Calculated properties

orthorhombic CsAuTe (space group Cmcm); hybrid DFT (HSE06); calculated band gap 2.51 eV